Simulation summary

| Formula | Symmetry | Functional | Result |
|---|---|---|---|
| D022 HfGa3 | I4/mmm | r2SCAN | resistivity times mean free path along worst axis 16.2 ×10⁻¹⁶ Ω m² |
| tetragonal Dy-Rh-In compound DyRhIn₅ | No. 123 | r2SCAN | resistivity times mean free path along worst axis 24.8 ×10⁻¹⁶ Ω m² |
| monoclinic Ca-Zn-Ga compound Ca₃Zn₄Ga₂ | No. 12 | r2SCAN | resistivity times mean free path along worst axis 26.6 ×10⁻¹⁶ Ω m² |
| monoclinic Au₅In₂Ge₂ (gold indium germanide) | No. 12 | r2SCAN | resistivity times mean free path along worst axis 18.5 ×10⁻¹⁶ Ω m² |
| tetragonal Fe-Pt compound FePt₃ | No. 139 | r2SCAN | resistivity times mean free path along worst axis 11.9 ×10⁻¹⁶ Ω m²; spin polarisation of current 24 % |
| hexagonal Li₂As (lithium arsenide) | No. 190 | r2SCAN | resistivity times mean free path along worst axis 388 ×10⁻¹⁶ Ω m² |
| TiNiSi-type YPdAl | - | r2SCAN | resistivity times mean free path along worst axis 26.2 ×10⁻¹⁶ Ω m² |
| orthorhombic HfCrB₄ (hafnium chromium boride) | No. 65 | r2SCAN | resistivity times mean free path along worst axis 26.1 ×10⁻¹⁶ Ω m² |
| Mg2Pd2Au7 | Immm | r2SCAN | resistivity times mean free path along worst axis 20.7 ×10⁻¹⁶ Ω m² |
| tetragonal Y-V-Sn compound YVSn | No. 129 | r2SCAN | resistivity times mean free path along worst axis 23.0 ×10⁻¹⁶ Ω m² |
| MoIrPt | Imm2 | r2SCAN | resistivity times mean free path along worst axis 19.7 ×10⁻¹⁶ Ω m² |
| Ta12Sn3Bi | Pmmm | r2SCAN | resistivity times mean free path along worst axis 15.3 ×10⁻¹⁶ Ω m² |
| Eu2Ir2GeC | Immm | r2SCAN | resistivity times mean free path along worst axis 103 ×10⁻¹⁶ Ω m²; spin polarisation of current -47 % |
| orthorhombic SrPd₂Si₂ (strontium palladium silicide) | No. 70 | r2SCAN | resistivity times mean free path along worst axis 18.8 ×10⁻¹⁶ Ω m² |
| orthorhombic BaLaPdS₃ (barium lanthanum palladium sulfide) | No. 63 | r²SCAN+rVV10 | resistivity times mean free path along worst axis 87.6 ×10⁻¹⁶ Ω m² |
| monoclinic Mg-Pd-Zn compound Mg₂Pd₃Zn₄ | No. 12 | r2SCAN | resistivity times mean free path along worst axis 12.9 ×10⁻¹⁶ Ω m² |
| EuGdH4 | P4/mmm | r2SCAN | resistivity times mean free path along worst axis 20.9 ×10⁻¹⁶ Ω m²; spin polarisation of current 10 % |
| tetragonal Co₅Zn₂SiB₂ | No. 127 | r2SCAN | resistivity times mean free path along worst axis 35.9 ×10⁻¹⁶ Ω m² |
| Y8C4O3 | C2/m | r2SCAN | resistivity times mean free path along worst axis 98.3 ×10⁻¹⁶ Ω m² |
| tetragonal Rh-Zn-Ga compound Rh₂Zn₂Ga | No. 127 | r2SCAN | resistivity times mean free path along worst axis 37.7 ×10⁻¹⁶ Ω m² |
| rhombohedral CrVSe₃ (chromium vanadium selenide) | No. 148 | r2SCAN | resistivity times mean free path along worst axis 195 ×10⁻¹⁶ Ω m²; spin polarisation of current 83 % |
| orthorhombic EuNiGe₂ (europium nickel germanide) | No. 63 | r2SCAN | resistivity times mean free path along worst axis 27.4 ×10⁻¹⁶ Ω m² |
| orthorhombic V-Ru-Zn compound V₅Ru₆Zn | No. 65 | r2SCAN | resistivity times mean free path along worst axis 18.7 ×10⁻¹⁶ Ω m²; spin polarisation of current 15 % |
| tetragonal La₈Sn₅Sb (lanthanum tin antimonide) | No. 82 | r2SCAN | resistivity times mean free path along worst axis 52.4 ×10⁻¹⁶ Ω m² |
| hexagonal HfNbB₄ (hafnium niobium boride) | No. 191 | r2SCAN | resistivity times mean free path along worst axis 10.5 ×10⁻¹⁶ Ω m² |
| trigonal Pt-Cu-Zn compound Pt₂CuZn₃ | No. 164 | r2SCAN | resistivity times mean free path along worst axis 12.8 ×10⁻¹⁶ Ω m² |
| monoclinic Hf-Ir compound HfIr₂ | No. 12 | r2SCAN | resistivity times mean free path along worst axis 19.7 ×10⁻¹⁶ Ω m² |
| orthorhombic CaMnN₂ (calcium manganese nitride) | No. 62 | r2SCAN | resistivity times mean free path along worst axis 404 ×10⁻¹⁶ Ω m² |
| tetragonal Ti-Ni-Pd compound Ti₂Ni₂Pd | No. 127 | r2SCAN | resistivity times mean free path along worst axis 25.2 ×10⁻¹⁶ Ω m² |
| tetragonal Pr-Ni-Ga compound Pr₂NiGa₁₂ | No. 125 | r2SCAN | resistivity times mean free path along worst axis 54.5 ×10⁻¹⁶ Ω m² |
| tetragonal Mn-Fe-Ni compound MnFe₂Ni₉ | No. 123 | r2SCAN | resistivity times mean free path along worst axis 10.4 ×10⁻¹⁶ Ω m²; spin polarisation of current 71 % |
| trigonal Mg-Ir-Pt compound Mg₇IrPt₂ | No. 156 | r2SCAN | resistivity times mean free path along worst axis 24.5 ×10⁻¹⁶ Ω m² |